First-principles data

With r²SCAN+rVV10, we obtain for Sn2TeSe3 (Pmn21) a G-modulus of 18.7 GPa, a Young's modulus E of 46.7 GPa, a Poisson ratio (ν) of 0.25, a calculated density of 5.99 g/cm³, a bulk modulus B of 23.9 GPa and a universal anisotropy index (5G_V/G_R + K_V/K_R − 6) of 2.9.

With r²SCAN, we obtain for LaRhCuP2 (I-4m2) (remark: metallic, and in good metals electrons carry most of the heat) a B/G of 1.95, a longitudinal elastic wave velocity (v_l) of 5.35 km/s, a transverse elastic wave velocity v_t of 2.95 km/s, an average sound speed v_avg of 3.29 km/s, a Debye temp. of 384 K and a lower limit of lattice thermal conductivity of 0.96 W/m-K.

Calculations on Zr3Ir2Si4 (C2/m) with r²SCAN yield a ΔH_f of -0.97 eV atom⁻¹.

With HSE03, we obtain for SrAuIn2Ge (I4mm) (+1% uniaxial strain along [110]) a theoretical energy band gap of 0.00 eV.

Calculations on CaMgTi2O6 (C2/c) with r²SCAN shifted to the HSE06 gap yield a direct absorption onset at α = 1 μm⁻¹ of 5.79 eV, a theoretical onset–gap separation (E_onset − E_gap) of 0.00 eV, a direct absorption onset at α = 10 μm⁻¹ of 5.92 eV, a direct-transition absorption coefficient α(589 nm) of 0.00 per μm and an ideal solar cell efficiency for a 0.5 μm thick absorber with direct absorption only of 0.0 %.

With PET-MAD-S 1.6 (machine-learned potential), we obtain for Ba5SeS3Te (Cm) (remark: without LO-TO splitting) an ω_max(Γ) of 203 cm-1.

With r²SCAN, we obtain for BaIr5Si3 (Cmcm) a real part of the relative permittivity at 633 nm of 2.0 and an Im(ε) at 633 nm of 17.

Calculations on electrons in SrCa3Sn4O12 (Pm) with r²SCAN+SOC yield an absolute Seebeck coefficient S(T = 600 K) at doping level N = 1e+18 cm⁻³ of -468 μV/K, an absolute Seebeck coefficient S(T = 600 K) at doping level N = 1e+19 cm⁻³ of -274 μV/K and an absolute Seebeck coefficient S(T = 600 K) at doping level N = 1e+20 cm⁻³ of -107 μV/K.